Task: estimate the r2SCAN+rVV10 result for MnIn2Se3S (P1) (remark: without LO-TO splitting).
Answer: maximum zone-center phonon frequency (no LO-TO splitting) 301 cm^-1

Q: What does MACE-MPA-0 (machine-learned potential) give for CaCuP (P63/mmc) (remark: without LO-TO splitting)?
A: The maximum zone-center phonon frequency (no LO-TO splitting) is 290 cm^-1.

Task: estimate the MACE-MPA-0 (machine-learned potential) result for C15 ZrCr2 (Fd-3m) (remark: without LO-TO splitting).
Answer: maximum zone-center phonon frequency (no LO-TO splitting) 318 cm^-1

Task: estimate the r2SCAN result for CaIrO4 (P21) (remark: without LO-TO splitting).
Answer: maximum zone-center phonon frequency (no LO-TO splitting) 755 cm^-1

Q: What does PBEsol give for NbPtCuAl (F-43m) (remark: without LO-TO splitting)?
A: The maximum zone-center phonon frequency (no LO-TO splitting) is 258 cm^-1.

Q: What does PBEsol give for Nb5Ni (Cmmm) (at 5 GPa) (remark: without LO-TO splitting)?
A: The maximum zone-center phonon frequency (no LO-TO splitting) is 265 cm^-1.

Q: What does PBEsol give for CsCl-type AgLi (Pm-3m) (remark: without LO-TO splitting)?
A: The maximum zone-center phonon frequency (no LO-TO splitting) is 341 cm^-1.

Task: estimate the PET-MAD-S 1.6 (machine-learned potential) result for B6P5As (Cm) (remark: without LO-TO splitting).
Answer: maximum zone-center phonon frequency (no LO-TO splitting) 795 cm^-1

Q: What does HSE06 give for La2PtPdP2 (P-6m2) (-1% equibiaxial strain in (0001)) (remark: without LO-TO splitting)?
A: The maximum zone-center phonon frequency (no LO-TO splitting) is 295 cm^-1.

Task: estimate the PBEsol result for IrPdO4 (Cmmm) (+2.25% biaxial strain parallel to (001), zero out-of-plane strain) (remark: doubtful; without LO-TO splitting).
Answer: maximum zone-center phonon frequency (no LO-TO splitting) 662 cm^-1

Q: What does r2SCAN give for TbPd2Ge2 (I4/mmm) (remark: without LO-TO splitting)?
A: The maximum zone-center phonon frequency (no LO-TO splitting) is 264 cm^-1.

Q: What does HSE06 give for Ta2WNi (P4/mmm) (remark: without LO-TO splitting)?
A: The maximum zone-center phonon frequency (no LO-TO splitting) is 213 cm^-1.

Task: estimate the PBEsol result for CaMgS2O8 (P-3m1) (remark: without LO-TO splitting).
Answer: maximum zone-center phonon frequency (no LO-TO splitting) 1167 cm^-1

Q: What does PET-OMat-S (machine-learned potential) give for NiAg8 (I4/mmm) (remark: without LO-TO splitting)?
A: The maximum zone-center phonon frequency (no LO-TO splitting) is 158 cm^-1.

Q: What does PBEsol give for La2Zr2O5Te2 (I4/mmm) (remark: without LO-TO splitting)?
A: The maximum zone-center phonon frequency (no LO-TO splitting) is 800 cm^-1.

Q: What does PET-MAD-S 1.6 (machine-learned potential) give for Tl3AsSe3 (R3m) (at 0.5 GPa) (remark: without LO-TO splitting)?
A: The maximum zone-center phonon frequency (no LO-TO splitting) is 237 cm^-1.